Calculated properties

Formula & Symmetry & Functional & Remark & Result \\
\hline
Sc4Rh2PdAg & R-3m & DFT (r2SCAN) & - & CIELAB lightness L* 72; a* value 8; b* 17; C* (CIELAB color) 19 \\
Hf3Ni2CuAl3 & P-62m & DFT (r2SCAN) & - & 3p-projected electron count per Al site in the occupied bands 2.5; band center ε_3p − E_F of occupied Al states -3.36 eV \\
ZnSiSb2 & I-42d & HSE06+D3 & - & total magnetic moment per atom 0.00 μB per atom \\
Ta2MoO6 & P-31m & r2SCAN+U & - & largest atomic magnetic moment 1.86 μ_B; net magnetization 0.00 T; FM stabilisation energy against the most favourable competing order -33 meV per magnetic atom \\
amorphous Zr58Ta36Ti6 oxide & - & r2SCAN+rVV10 & a learned potential made the glass & density 6.35 g/cc \\
Cs3As2 & C2/c & r2SCAN+rVV10 & - & μ_As 0.16 μ_B \\
Ca3Mg7Ga4 & C2/m & DFT (r2SCAN) & - & worst-axis resistivity scaling figure of merit ρ_0 × λ 27.5 ×10⁻¹⁶ Ω m² \\
Ag2BeGeSe4 & I-4 & DFT (r2SCAN) & - & K/G 3.22; v_l 3.90 km/s; transverse sound velocity 1.83 km/s; average speed of sound 2.06 km/s; θ_D 215 K; minimum lattice thermal conductivity 0.52 W/m-K \\